Within r2SCAN+U, the (001) facet of InTiVF6 (space group C2/c, #15) (terminated by half a layer of In, with 3 F beneath) is found to have a surface energy of 0.07 J/m2. The (110) facet of HfGe2O6 (space group C2/c, #15) (GeO2-terminated, with O beneath) was studied in r²SCAN, where its surface energy equals 0.92 J/m2. Within r2SCAN+rVV10, the (10-14) surface of RbYS2 (space group R-3m) (ending in S over RbY) is found to have a surface energy of 0.51 J/m2. The (4-3-11) facet of Y3Pd4 (space group R-3, #148) was studied in r²SCAN, where its surface energy equals 1.24 J/m2. Within r²SCAN, the (210) surface of HfTcSb (space group F-43m) (remark: perhaps lowered by a distortion) is found to have a surface energy of 1.19 J/m2. The (101) surface of Hf2Rh2Au (space group P4/mbm) (10.3 Å film) was studied in optB88-vdW (remark: doubtful: it includes the strain energy of another functional's geometry), where its surface energy equals 2.00 J/m2. Within r2SCAN+rVV10, the (100) facet of Hg2CdS3 (space group Cmc21, #36) (HgS-terminated, with CdS beneath) is found to have a surface energy of 0.32 J/m2. The (20-1) facet of GeAsN3 (space group P21, #4) was studied in r²SCAN, where its surface energy equals 0.43 J/m2. Within r²SCAN, the (011) facet of MoRe2B (space group Cmcm, #63) is found to have a surface energy of 3.45 J/m2. The (110) facet of K4GeTe4 (space group P-43n, #218) was studied in r2SCAN+rVV10, where its surface energy equals 0.39 J/m2. The (001) facet of La3B2N4 (space group Immm, #71) (La-terminated, with 2 N beneath) was studied in r²SCAN, where its surface energy equals 1.31 J/m2. Within r2SCAN+rVV10, the (230) surface of MoF6 (space group Pnma) is found to have a surface energy of 0.14 J/m2. Within HSE06, the (110) facet of Au5In (space group P2/m, #10) (8.5 Å slab) (remark: doubtful: it includes the strain energy of another functional's geometry) is found to have a surface energy of 0.80 J/m2. Within r2SCAN+rVV10, the (110) surface of Bi2SbSe4 (space group C2/m) is found to have a surface energy of 0.25 J/m2. The (101) surface of SnF4 (space group I41/amd) (ending in F over F and 2 F) was studied in r²SCAN, where its surface energy equals 0.18 J/m2. The (100) facet of LiCdBi (space group F-43m, #216) was studied in r2SCAN+D4 (remark: perhaps lowered by a distortion), where its surface energy equals 0.48 J/m2. Within r2SCAN+rVV10, the (013) surface of RbHg2Cd2As3 (space group Pmmm) is found to have a surface energy of 0.34 J/m2. The (10-17) surface of Pt2CuSn4 (space group R-3m) was studied in r2SCAN+rVV10, where its surface energy equals 1.03 J/m2. The (11-20) facet of GaAl2As3 (space group P3m1, #156) (8.0 Å slab) was studied in MACE-MPA-0 (machine-learned potential), where its surface energy equals 0.62 J/m2. Within r²SCAN, the (001) facet of Ni3Ga2As (space group Pnma, #62) (nonmagnetic calculation) is found to have a surface energy of 1.35 J/m2. Within r²SCAN, the (0001) surface of Ca4Ag3Sn (space group R-3m) (ending in half a plane of Ag over Ca, Ag, Ca and Sn) is found to have a surface energy of 0.73 J/m2. The (001) facet of ordered W0.5Mo0.5Te2 (space group Cm, #8) was studied in r²SCAN, where its surface energy equals 0.04 J/m2. The (110) facet of Hf2MoPd (space group P4/mmm, #123) (9.3 Å slab) was studied in HISS (remark: doubtful: it includes the strain energy of another functional's geometry), where its surface energy equals 2.29 J/m2. The (10-2) facet of Mg5Si2O8F2 (space group P21/c, #14) (different surface termination) was studied in r²SCAN, where its surface energy equals 1.30 J/m2.